| compound | symmetry | functional | result |
|---|---|---|---|
| Y3MgRh2 | Ibam | r2SCAN meta-GGA | magnesium electric field gradient (Vzz) -3.26 ×10²¹ V/m²; Mg quadrupolar asymmetry parameter ηQ 0.14; absolute value of eQV_zz/h at the magnesium nucleus 15.7 MHz; highest pure quadrupole resonance frequency of magnesium 4.68 MHz; rhodium electric field gradient (Vzz) -8.39 ×10²¹ V/m²; Rh quadrupolar asymmetry parameter ηQ 0.45 |
| Nb12In3Si | Pmmm | r2SCAN meta-GGA | silicon electric field gradient (Vzz) -1.41 ×10²¹ V/m²; Si quadrupolar asymmetry parameter ηQ 0.39 |
| Pd6CuSn | P4/mmm | r2SCAN meta-GGA | copper electric field gradient (Vzz) 0.22 ×10²¹ V/m²; Cu quadrupolar asymmetry parameter ηQ 0.00; absolute value of eQV_zz/h at the copper nucleus 1.17 MHz; highest pure quadrupole resonance frequency of copper 0.584 MHz; tin electric field gradient (Vzz) -2.56 ×10²¹ V/m²; Sn quadrupolar asymmetry parameter ηQ 0.00 |
| VRhGe | Pnma | r2SCAN meta-GGA | vanadium electric field gradient (Vzz) 1.74 ×10²¹ V/m²; V quadrupolar asymmetry parameter ηQ 0.04; absolute value of eQV_zz/h at the vanadium nucleus 2.18 MHz; highest pure quadrupole resonance frequency of vanadium 0.467 MHz; rhodium electric field gradient (Vzz) 0.56 ×10²¹ V/m²; Rh quadrupolar asymmetry parameter ηQ 0.24 |